Computed values

* cubic inverse perovskite Ca3SiO: r2SCAN + SOC (remark: The undoped crystal's own electrons and holes change the coefficient by 10 μV/K or more up to 10¹⁸ per cm³ at 300 K, up to 10¹⁹ at 600 K and up to 10¹⁹ at 900 K, and the second set's often at heavier doping and lower temperature too. Those values hang on the gap, and on giving electrons and holes the same relaxation time. r2SCAN usually makes a gap too narrow. HSE06 gives these bands a gap of 0.46 eV) undoped conductivity over relaxation time (300 K) 0.062 ×10¹⁸ per Ω m s, undoped conductivity over relaxation time (600 K) 0.89 ×10¹⁸ per Ω m s, undoped conductivity over relaxation time (900 K) 2.8 ×10¹⁸ per Ω m s